Computed values

r2SCAN gives Hf4Co2In4Sn (space group P2/m) a largest spin magnetic moment in an atom-centered sphere of 1.05 Bohr magnetons.
r2SCAN+rVV10 gives KSrSmBr6 (space group P-31c) a formation energy of -2.2 eV atom⁻¹.
r2SCAN+rVV10 predicts that the YZn(111) (Pm-3m)/Al(111) (Fm-3m) interface, fit 2 has a work per unit area to separate the interface into two free surfaces of 2.27 J/m^2, a shortest distance across the interface of 2.55 Å and a work function of YZn minus that of Al of -0.391 eV.
r2SCAN gives Mn5S4Se (space group Cm) (in the Cd5S4Se lattice) a lowest optical phonon frequency at Γ (imaginary shown as negative) of 68.24 cm⁻¹.
r2SCAN predicts that CaYNi4Si4 (space group P4/mmm) has a V_zz(Ca) of -0.75 ×10²¹ V/m², an EFG asymmetry parameter η at the Ca site of 0.00, a magnitude of C_Q(Ca) of 0.738 MHz, a highest-frequency Ca NQR line of 0.158 MHz, a V_zz(Y) of -0.24 ×10²¹ V/m² and an EFG asymmetry parameter η at the Y site of 0.00.
r2SCAN+rVV10 shifted to the HSE06 gap gives YMnInTe3 (space group Pnma) a n (E ∥ a, λ = 589 nm) of 3.96, a n (E ∥ b, λ = 589 nm) of 4.06 and an index of refraction along c at a wavelength of 589 nm of 3.77.
r2SCAN predicts that NaTaN2 (space group R-3m) has a volumetric mass density of 8.10 g cm⁻³, an energy above the convex hull of competing phases of -166 meV/atom and an atomization energy per atom of 5.77 eV atom⁻¹.
MACE-MPA-0 (machine-learned potential) gives Ca2PF (space group Pmmn) (+1% equibiaxial strain in (001)) a strain energy of 1.263 meV/atom and a mean biaxial stress (tension positive) of 0.929 GPa.
r2SCAN predicts that LuMn2Si2 (space group I4/mmm) has an average volume per atom of 15 Å³/atom.
HSE06 with spin-orbit coupling gives Bi2Te3 (space group C2/m) a signed inversion gap at the HSE06 level (positive if normal, negative if inverted) of 0.26 eV, a HSE06 band gap including spin–orbit coupling of 0.00 eV and a HSE06 topologically non-trivial gap of 0.00 eV.
r2SCAN gives YMgNpO6 (space group P-31c) a hole effective mass m_h* in the (001) plane of 5.5 m_0 and a c-axis hole effective mass of 1.6 m_0.
r2SCAN gives Sc3Fe4Ge4 (space group Immm) a Drude plasma energy ħΩ_p of 1.81 eV, a Fermi velocity v_F (rms) of 1.70 ×10⁵ m/s, an interconnect figure of merit ρλ of 27.3 ×10⁻¹⁶ Ω m², a lowest Drude plasma frequency of 1.53 eV, a maximum plasma frequency of 2.16 eV and a product of bulk resistivity and mean free path (ρ_0λ) along the optimal axis of 20.2 ×10⁻¹⁶ Ω m².
r2SCAN gives CsSn2(AsO4)3 (space group R-3c) a 5p-projected electron count per Cs site in the occupied bands of 6.0, an occupied Cs 5p band centre relative to the VBM of -5.00 eV, a 5s-projected electron count per Sn site in the occupied bands of 0.6, an occupied Sn 5s band centre relative to the VBM of -7.34 eV, a 5p-projected electron count per Sn site in the occupied bands of 0.9 and an occupied Sn 5p band centre relative to the VBM of -4.70 eV.
r2SCAN predicts that MgRh3In3 (space group R-3m) (remark: metallic, and in good metals electrons carry most of the heat) has a Pugh's ratio B/G of 2.35, a P-wave velocity V_P of 4.82 km s⁻¹, a shear wave velocity of 2.51 km s⁻¹, an average acoustic velocity of 2.81 km s⁻¹, a θ_Debye of 319 K and a minimum phonon thermal conductivity of 0.80 W/(m·K).
r2SCAN predicts that IrGe4 (space group Ccce) has a product of resistivity and electron mean free path along the least favourable axis of 45.0 ×10⁻¹⁶ Ω m².
PET-OMat-S (machine-learned potential) gives CoIrSb2O8 (space group P-1) a θ_D from elastic constants of 449.0 K.
r2SCAN predicts that HfPt8 (space group I4/mmm) has an EFG asymmetry parameter η at the Hf site of 0.00.
r2SCAN+U+rVV10 gives MnSnOCl2 (space group Cmcm) an average Bader volume of Mn of 10.8 Å3, an average Bader volume of Sn of 23.6 Å3, an average Bader volume of O of 15.3 Å3 and an average Bader volume of Cl of 26.4 Å3.
r2SCAN gives MnNi3 (space group Pmmn) a Bader partial charge averaged over Mn sites of 0.68 e and a Bader partial charge averaged over Ni sites of -0.23 e.
r2SCAN+rVV10 gives Tl3NpSn2Se6 (space group C2/m) a site-resolved magnetic moment (Np) of 3.07 Bohr magnetons.
r2SCAN predicts that Mg2Pd5Pt5 (space group C2/m) has an absorptive part of the interband relative permittivity at 0.5 eV of 135, an absorptive part of the interband relative permittivity at 0.75 eV of 76, an absorptive part of the interband relative permittivity at 1 eV of 51, an absorptive part of the interband relative permittivity at 1.25 eV of 39, an absorptive part of the interband relative permittivity at 1.5 eV of 29 and an absorptive part of the interband relative permittivity at 2 eV of 20.
TM gives Ti3WNi2 (space group P4/mmm) (remark: doubtful: it includes the strain energy of another functional's geometry) a formation energy of -0.2 eV atom⁻¹.
HSE06 predicts that NaNO (space group P21/c) has a calculated direct band gap of 5.00 eV and a calculated E_g^SOC of 4.90 eV.
r2SCAN gives the (101) surface of NbO2 (space group I41/amd) (ending in O over NbO) a work function Φ of 4.1 eV.
r2SCAN gives YRuRh2Ga4 (space group R-3m) a V_zz(Y) of 0.86 ×10²¹ V/m², an EFG asymmetry parameter η at the Y site of 0.00, a V_zz(Ru) of -2.44 ×10²¹ V/m², an EFG asymmetry parameter η at the Ru site of 0.00, a magnitude of C_Q(Ru) of 27.2 MHz and a highest-frequency Ru NQR line of 8.15 MHz.
r2SCAN+rVV10 gives C6H9ClCuN2O4 (space group P-1) a 2p-projected electron count per N site in the occupied bands of 3.3, an occupied N 2p band centre relative to the VBM of -4.78 eV, a 1s-projected electron count per H site in the occupied bands of 0.5, an occupied H 1s band centre relative to the VBM of -6.02 eV, a 3d-projected electron count per Cu site in the occupied bands of 9.3 and an occupied Cu 3d band centre relative to the VBM of -2.12 eV.
r2SCAN+U predicts that NaBiCo2F8 (space group Cmmm) has a largest spin magnetic moment in an atom-centered sphere of 2.64 Bohr magnetons.
r2SCAN predicts that Y3IrGe3 (space group C2/m) has a mean imaginary part of the interband dielectric function from 800 to 2500 nm of 27.
r2SCAN gives U2Ru3Be (space group R-3m) an unscreened Drude plasma energy of 3.24 eV, a minimum Drude plasma frequency over polarization directions of 2.73 eV, a −ε_1/ε_2 at 633 nm of 0.02, a total solar absorptance of an opaque surface of 34 %, a daylight transmittance of a 10 nm film of 11 % and a mean imaginary part of the interband dielectric function from 800 to 2500 nm of 67.
r2SCAN+rVV10 predicts that Ag2PtF6 (space group R-3) has an ω_max of 604 cm⁻¹, a frequency of the highest longitudinal optical (LO) mode at the Γ point of 604 cm⁻¹, a mean phonon frequency of 251 cm⁻¹, a Debye temp. (from avg. phonon frequency) of 481 K, a largest phonon band gap of 233 cm⁻¹ and a zero-point vibrational energy of 46.7 meV/atom.
HISS+SOC gives PdAu6Sn (space group I4/mmm) (in the PdAu6Ga lattice) a DOS within ~0.2 eV of E_F of 0.198 states/eV per atom.
r2SCAN + SOC predicts that MgTe (space group P42/mnm) has a spin splitting of the valence band of 0.00 meV, a k-linear spin-splitting coefficient of the valence band of 0.00 eV Å, a conduction-band spin splitting of 0.00 meV and a k-linear conduction-band spin-splitting coefficient of 0.00 eV Å.